Computed values

When the lead tantalum selenide PbTaSe2 (space group P-6m2) is calculated with r2SCAN0, the conventional cell volume is 96.20 Å³ and the number of formula units Z is 1.
When the strontium bismuth sulfide SrBi2S4 (space group Cmcm) is calculated with DFT (PBEsol), the conventional cell volume (28 atoms) is 717.7 Å³.
We ran r2SCAN meta-GGA on the barium palladium tin arsenide BaPd2SnAs (space group I4/mmm) and found that its conventional cell volume is 451.6 Å³ and its number of formula units Z is 4.
We ran MACE-MPA-0 (machine-learned potential) on the lead tin oxide PbSnO3 (space group R-3) (remark: doubtful: it relaxed to a cell whose proportions differ from the given one's by over 8%) and found that its conventional cell volume (hexagonal axes, Z = 6) is 581.8 Å³.